- CdMgSe₂ (#33): r2SCAN conventional cell volume 440.5 Å³, number of formula units Z 4